Simulation summary

tetragonal YSiGeNbSe₈ (No. 119) | LDA | unit cell volume (24 atoms): 589.7 Å³